DFT results

AcNiSb [P63/mmc], compare: mixture | PBE | volume per atom (PBE) 25.90 Å3/atom | energy of formation calculated with the PBE functional -0.814 eV/atom
rock-salt LiCl [Fm-3m] | PBE | VRH shear modulus G 20.39 GPa | polycrystalline Young's modulus (Hill) 50.40 GPa | second-order elastic constant C11 51.94 GPa | second-order elastic constant C12 21.76 GPa | second-order elastic constant C44 24.95 GPa; vs expt.: shear modulus = 19.3 GPa, Young's modulus = 47.97 GPa (NaCl structure, polycrystal, 298 K, Voigt-Reuss-Hill average of single-crystal constants, from single-crystal elastic constants), C11 = 49.4 GPa (single crystal, 300 K), C12 = 22.8 GPa (NaCl structure, single crystal, 298 K, adiabatic, ultrasonic), C44 = 24.6 GPa (NaCl structure, single crystal, 298 K, adiabatic, ultrasonic)
(010)-oriented Cd2SnO4 surface [Pbam], d_slab = 5.0 Å | LDA | calculated direct band gap 0.879 eV
Na2Zr2P2O [I4/mmm] | r²SCAN+rVV10 | net magnetization 0.00 μB per atom